First-principles data

Formula & Space group & Case & Functional & Computed energy band gap [eV] \\
\hline
Au4Ge & I4/m & on the lattice of Au4Sn & HSE & 0.00 \\
Lu2ZrP3 & No. 139 & - & HSE & 0.00 \\